compound, space group, case, functional, remark, result
Mg6Hf2ZrIn3, "C2/m, no. 12", at 2 GPa, MACE-MPA-0 (machine-learned potential), -, lowest Γ-point phonon frequency excluding acoustic modes (imaginary reported as negative) 70.52 cm⁻¹
CaSnS2, "P4/mmm, no. 123", -, HSE06, -, lowest Γ-point phonon frequency excluding acoustic modes (imaginary reported as negative) -82.61 cm⁻¹
GaBP2, "P-4m2, no. 115", "biaxial ε_∥ = +1.2%, (110) plane", PBEsol, -, "lowest Γ-point phonon frequency excluding acoustic modes (imaginary reported as negative) 163.6 cm⁻¹; Tr(κ_L)/3 at 300 K 72.85 W/mK; κ_L (⊥ c, 300 K) 80.82 W/mK; c-axis phonon thermal conductivity κ_ph at T = 300 K 56.90 W/mK; κ_l,avg (300 K, no isotope scattering) 79.48 W/mK"
BaZnOTe, "P63mc, no. 186", -, r²SCAN+D3(BJ), -, lowest Γ-point phonon frequency excluding acoustic modes (imaginary reported as negative) 41.57 cm⁻¹; mean electronic dielectric constant ε_∞ 5.525; directionally averaged long-wavelength refractive index 2.350; refractive index difference n_e − n_o -0.309
Sr4AuCd3, "Pmm2, no. 25", -, PBEsol, doubtful: it relaxed to a cell whose proportions differ from the given one's by over 8%, lowest Γ-point phonon frequency excluding acoustic modes (imaginary reported as negative) 33.08 cm⁻¹
Al2TeSe4, I4/m, at 1 GPa, PBEsol, -, "lowest Γ-point phonon frequency excluding acoustic modes (imaginary reported as negative) 94.73 cm⁻¹; Tr(κ_L)/3 at 300 K 4.602 W/mK; κ_L (⊥ c, 300 K) 4.044 W/mK; c-axis phonon thermal conductivity κ_ph at T = 300 K 5.718 W/mK; κ_l,avg (300 K, no isotope scattering) 4.731 W/mK"
LuTaSe4, "P2/c, no. 13", "under uniaxial strain of -3% in the [010] direction, other dimensions fixed", PBEsol, -, lowest Γ-point phonon frequency excluding acoustic modes (imaginary reported as negative) 41.13 cm⁻¹
ordered Sn0.25Ge0.125Si0.625, "P3m1, no. 156", "biaxial ε_∥ = -0.8%, (0001) plane", HSE06, -, lowest Γ-point phonon frequency excluding acoustic modes (imaginary reported as negative) 49.78 cm⁻¹
HfSi2GeO8, "Cmmm, no. 65", -, PBEsol, -, "lowest Γ-point phonon frequency excluding acoustic modes (imaginary reported as negative) 74.77 cm⁻¹; mean electronic dielectric constant ε_∞ 4.225; Tr(κ_L)/3 at 300 K 11.93 W/mK; κ_l,avg (300 K, no isotope scattering) 12.05 W/mK; directionally averaged long-wavelength refractive index 2.055"
LiMg2GaS4, "I-42m, no. 121", -, SevenNet-0 (machine-learned potential), -, lowest Γ-point phonon frequency excluding acoustic modes (imaginary reported as negative) 115.6 cm⁻¹
Ta3Ru2In3, "P-62m, no. 189", -, PET-MAD-S 1.6 (machine-learned potential), -, lowest Γ-point phonon frequency excluding acoustic modes (imaginary reported as negative) 61.78 cm⁻¹
LaLuZrGa2, I-4m2, at 2 GPa, PBEsol, -, lowest Γ-point phonon frequency excluding acoustic modes (imaginary reported as negative) 84.03 cm⁻¹
calcium trisulfide (CaS3), "Aea2, no. 41", same cell size and shape as SrS3, r2SCAN, -, lowest Γ-point phonon frequency excluding acoustic modes (imaginary reported as negative) -55.42 cm⁻¹
LaAuO, "P4/nmm, no. 129", -, PBEsol, -, "lowest Γ-point phonon frequency excluding acoustic modes (imaginary reported as negative) 46.24 cm⁻¹; Tr(κ_L)/3 at 300 K 2.359 W/mK; κ_L (⊥ c, 300 K) 3.215 W/mK; c-axis phonon thermal conductivity κ_ph at T = 300 K 0.645 W/mK; κ_l,avg (300 K, no isotope scattering) 2.366 W/mK"
CdGaSbTe, R3m, +0.75% biaxial strain in the (0001) plane, PBEsol, -, lowest Γ-point phonon frequency excluding acoustic modes (imaginary reported as negative) 33.88 cm⁻¹
C40 vanadium disilicide, "P6222, no. 180", -, PET-MAD-S 1.6 (machine-learned potential), -, lowest Γ-point phonon frequency excluding acoustic modes (imaginary reported as negative) 176.9 cm⁻¹